hexagonal CoIr [#187] was studied in r²SCAN, where its mean Bader charge (Co) equals 0.42 e and its mean Bader charge (Ir) equals -0.42 e.
tetragonal V2CoPd [#123] was studied in r²SCAN, where its mean Bader charge (V) equals 0.88 e, its mean Bader charge (Co) equals -0.87 e and its mean Bader charge (Pd) equals -0.89 e.